Calculated properties

At the r2SCAN+rVV10 level, VS$_{2}$F [No. 63] shows a volume of the conventional unit cell (Z = 4) of 287.8 Å³ and a volume per atom of 17.99 Å³.
At the r2SCAN meta-GGA level, Ta3Ru4In2 [I4/mmm] shows a unit cell volume of 309.2 Å³, a number of formula units Z of 2 and a volume per atom of 17.18 Å³.
At the r2SCAN+rVV10 level, Cs$_{3}$Au$_{3}$Bi$_{2}$ [No. 166] shows a conventional cell volume (hexagonal axes) of 882.2 Å³, a number of atoms in the cell of 24 and a volume per atom of 36.76 Å³.
According to DFT (PBEsol), NaLiTe [No. 216] has a unit cell volume (Z = 4) of 329.4 Å³ and a volume per atom of 27.45 Å³.